First-principles data

Q: What does r2SCAN give for Li2Cu2F5 (P21/m)?
A: The volume is 10.6 Å3/atom.

Q: What does r2SCAN give for Ca₂IrRh₃Sb₄ (P-4m2, No. 115)?
A: The magnetization is 0.011 T and the spin polarization P at the Fermi energy is 15 %.

Q: What does r²SCAN+U give for AsBiCoO₅ (P-1, No. 2)?
A: The magnitude of the spin contribution to the cobalt magnetic moment in the presence of SOC is 2.60 μ_B.

Q: What does r²SCAN+rVV10 with HSE06 band edges give for AlOCl on PtSTe (remark: this method failed a lab check: barrier for holes)?
A: The valence-band offset (PtSTe minus AlOCl) is 3.98 eV.